Computed values

Within r2SCAN with HSE06 band edges, Mn on V's site in K3VO3S (P21/m) (remark: further charges may be stable) is found to have a transition level above valence band (+1/0) of 0.66 eV, a transition level below conduction band (+1/0) of 3.68 eV, a transition level above valence band (0/-1) of 3.21 eV and a transition level below conduction band (0/-1) of 1.13 eV. Within DFT-HSE06, a vacancy on the copper sublattice (V_Cu) in enargite-type Cu3PSe4 (site 2a at 0 0.15 0) is found to have a transition level above valence band (0/-1) of 0.04 eV and a transition level below conduction band (0/-1) of 1.02 eV. A magnesium dopant on an aluminum site (Mg_Al) in BaAl4O7 (Pnma, No. 62) (site 8d at 0.16 0.0 0.8) was studied in DFT-HSE06 (remark: further charges may be stable), where its transition level above valence band (+1/0) equals 0.82 eV, its transition level below conduction band (+1/0) equals 5.22 eV, its transition level above valence band (0/-1) equals 1.05 eV and its transition level below conduction band (0/-1) equals 4.98 eV. Within DFT-HSE06, a vacancy on the oxygen sublattice (v_O) in AlVO4 (I-4, No. 82) (remark: further charges may be stable) is found to have a transition level above valence band (+2/+1) of 0.04 eV, a transition level below conduction band (+2/+1) of 4.98 eV, a transition level above valence band (+1/0) of 3.08 eV, a transition level below conduction band (+1/0) of 1.93 eV, a transition level above valence band (0/-1) of 5.01 eV and a transition level below conduction band (0/-1) of 0.01 eV. Within DFT-r2SCAN, Si on Hf's site next to interstitial Cu in monoclinic HfO2 (P21/c) is found to have a transition level above valence band (+3/+2) of 0.37 eV, a transition level above valence band (+2/+1) of 1.76 eV, a transition level above valence band (+1/0) of 3.29 eV and a transition level above valence band (0/-1) of 3.75 eV. Within DFT-HSE06, Sc on Si's site in α-Si3N4 (P31c) (site 6c at 0.08 0.51 0) is found to have a transition level above valence band (+1/-1) of 0.91 eV and a transition level below conduction band (+1/-1) of 5.23 eV. Within DFT-r2SCAN, a magnesium interstitial (Mg_i) in Zr33.33O66.67 glass (mean over sites) (remark: the same calculation in HSE06 failed its lab check; a learned potential made the glass) is found to have a transition level above valence band (+2/+1) of 3.50 eV and a transition level above valence band (+1/0) of 3.74 eV. Within r2SCAN with HSE06 band edges, a cobalt dopant on a calcium site (Co_Ca) in ordered Sr0.5Ca0.5O (I41/amd, No. 141) is found to have a transition level above valence band (0/-1) of 3.51 eV, a transition level below conduction band (0/-1) of 1.50 eV, a transition level above valence band (-1/-2) of 4.96 eV and a transition level below conduction band (-1/-2) of 0.05 eV.